crystal; symmetry; theory; theoretical Eg,dir − Eg,fund (OT hybrid functional) [eV]
O6SnTi2; P42/mnm; an optimally tuned hybrid (PBE-based, with a spin-orbit correction); 0.00
SrCaSe2; R-3m; an optimally tuned hybrid (PBE-based, with a spin-orbit correction); 0.90